monoclinic indium antimonate (P21/c, #14) was studied in r2SCAN, where its bulk modulus K equals 190 GPa.
Within r2SCAN with the gap of HSE06, with independent particles, orthorhombic Hf2SnO6 (Pbcn, #60) (gap: HSE06) is found to have a largest principal refractive index in the long-wavelength limit of 2.03 and a Wemple–DiDomenico oscillator energy of 10.3 eV.
Experiment gives Bi4Ta2O11 (phase not stated) a density of 9.306 g/cm³ (from XRD lattice parameters). triclinic Bi4Ta2O11 (P-1, #2) was studied in r2SCAN, where its hull distance equals 0.0 meV atom⁻¹, its atomisation energy per atom equals 5.41 eV atom⁻¹, its theoretical density equals 9.22 g/cm3 and its SOC-corrected formation energy equals -1.985 eV atom⁻¹.
Au6ZnSb (C2/m) was studied in r2SCAN, where its mean interband ε″ (800–2500 nm) equals 55.
tetragonal Ba4PbO5 (I4, #79) was studied in PBEsol (remark: doubtful), where its enthalpy of formation equals -2.27 eV atom⁻¹.
Within r2SCAN, the (001) surface of Sc4GeSe3 (I4/mmm) (ending in Sc over 2 Se) is found to have a vacuum work function of 2.94 eV.
orthorhombic CrFe14Ir (Cmmm, #65) was studied in r2SCAN, where its principal component of the electric field gradient at the chromium site equals -0.71 ×10²¹ V/m², its EFG asymmetry parameter η at the Cr site equals 0.57, its Cr quadrupolar coupling magnitude equals 2.56 MHz and its maximum chromium nuclear quadrupole resonance (NQR) frequency equals 1.35 MHz.
Within r2SCAN+rVV10, UAsTe (P4/nmm) is found to have a Re(ε) at 633 nm of 5.4 and an imaginary part of the dielectric function at 633 nm of 7.4.